DFT results

* In$_2$SSe$_2$ (C2/m), holes: HSE06 + SOC (S²σ/τ)_max at room temperature 28 ×10¹⁰ W/(m K² s), (S²σ/τ)_max at T = 600 K 40 ×10¹⁰ W/(m K² s), (S²σ/τ)_max at T = 900 K 49 ×10¹⁰ W/(m K² s)
* ZnZrF6 (Fm-3m), electrons: r2SCAN + SOC (remark: The electrons are so heavy that they may hop rather than move in bands, which the calculation assumes) (S²σ/τ)_max at room temperature 6.1 ×10¹⁰ W/(m K² s), (S²σ/τ)_max at T = 600 K 4.7 ×10¹⁰ W/(m K² s), (S²σ/τ)_max at T = 900 K 3.8 ×10¹⁰ W/(m K² s)
* CuI (P-3m1), electrons: r2SCAN + SOC (S²σ/τ)_max at room temperature 4.0 ×10¹⁰ W/(m K² s), (S²σ/τ)_max at T = 600 K 19 ×10¹⁰ W/(m K² s), (S²σ/τ)_max at T = 900 K 41 ×10¹⁰ W/(m K² s)
* TlHgAsS3 (Cmce), holes: r2SCAN + SOC (S²σ/τ)_max at room temperature 9.2 ×10¹⁰ W/(m K² s), (S²σ/τ)_max at T = 600 K 21 ×10¹⁰ W/(m K² s), (S²σ/τ)_max at T = 900 K 29 ×10¹⁰ W/(m K² s)